Sc5Zr3N8 (R-3m)
functional: r²SCAN
cell volume (hexagonal axes, Z = 3): 557.8 Å³

WHfV2O8 (Cmmm)
functional: LDA
cell volume (24 atoms): 254.0 Å³
volume per atom: 10.58 Å³

Fe2CoNi (P4/mmm)
functional: LDA
cell volume (Z = 1): 40.13 Å³
volume per atom: 10.03 Å³

LiCu2Si (Fm-3m)
functional: r²SCAN
cell volume (Z = 4): 185.3 Å³

K2CdZrO4 (I-4)
functional: vdW-DF3-opt2
cell volume: 293.2 Å³
number of formula units Z: 2

ZrTc (Pm-3m)
functional: r²SCAN
cell volume (Z = 1): 35.22 Å³
volume per atom: 17.61 Å³

Ni2Th3N5 (Immm)
functional: r²SCAN
cell volume: 272.0 Å³
number of formula units Z: 2

CdIBr (C2/m)
functional: r²SCAN+rVV10
cell volume (Z = 4): 426.7 Å³

Ca3W2N6 (I4/mmm)
functional: r²SCAN
cell volume (22 atoms): 299.1 Å³

TiNiCo4 (F-43m)
functional: EAM (force field)
cell volume: 298.9 Å³
number of atoms in the cell: 24

Ge2BiGaTe5 (Cm)
functional: MACE-MPA-0 (machine-learned potential)
cell volume: 585.6 Å³
number of atoms in the cell: 18

KNaTaWO6 (P4/mmm)
functional: r²SCAN
cell volume: 243.4 Å³
number of formula units Z: 2

LiAlSe2 (I-42d)
functional: r²SCAN
cell volume (Z = 4): 370.1 Å³

YLaSi2 (Amm2)
functional: TM
cell volume: 185.9 Å³
number of formula units Z: 2

BaScTe2F (P4/mmm)
functional: WC
cell volume (Z = 1): 138.0 Å³

MgCd3S2Se2 (Fmm2)
functional: MACE-MPA-0+D3(BJ) (machine-learned potential)
cell volume: 841.0 Å³
number of atoms in the cell: 32

Na2ZnBr4 (Pnma)
functional: r²SCAN+rVV10
cell volume (28 atoms): 803.0 Å³

TaWMo2 (P2/m)
functional: PBEsol
cell volume: 63.62 Å³
number of atoms in the cell: 4

TaWB2 (R-3m)
functional: PBE
cell volume (hexagonal axes): 139.5 Å³
number of formula units Z: 3

PdSe (P42/mbc)
functional: r²SCAN
cell volume (Z = 24): 963.8 Å³

CdSi4 (Fmmm)
functional: PBEsol
cell volume (20 atoms): 370.8 Å³

2H-CuInO2 (P63/mmc)
functional: LDA
cell volume: 107.6 Å³
number of atoms in the cell: 8

Au2HgSiS2Se2 (C2)
functional: rev-vdW-DF2
cell volume: 382.9 Å³
number of formula units Z: 2

BaCaMgAs2 (Cmc21)
functional: r²SCAN+rVV10
cell volume (Z = 4): 559.0 Å³
volume per atom: 27.95 Å³